First-principles data

With r2SCAN+rVV10, we obtain for La₃GaP₄ (Pnma) a cell volume V of 799.4 Å³, a number of formula units Z of 4 and a volume per atom of 24.98 Å³.
Calculations on ZrNbAlC (P6̄m2) with r2SCAN+SOC yield a cell volume (8 atoms) of 126.4 Å³.
Calculations on Fe₃Co₂PdNi₆ (Pmm2) with MACE-MPA-0 (machine-learned potential) yield a unit cell volume (12 atoms) of 139.9 Å³.
Calculations on CoRu₃Al₄ (Im3̄m) with PET-OMAD-S (machine-learned potential) yield a unit cell volume (16 atoms) of 203.6 Å³.
With DFT-r2SCAN, we obtain for Sc₃ZnS (Cmcm) a unit cell volume (20 atoms) of 400.7 Å³ and a volume per atom of 20.03 Å³.
Calculations on PbLuCuS₃ (P2₁/m) with r2SCAN+rVV10 yield a volume of the conventional unit cell (12 atoms) of 258.1 Å³.
Calculations on Sb₂Se₂Te (R3m) with HSE06+D3(BJ) yield a unit-cell volume (hexagonal axes, 15 atoms) of 401.9 Å³.
With HSE06+D3, we obtain for CdSnSbP (Cc) a cell volume of 454.4 Å³ and a number of atoms in the cell of 16.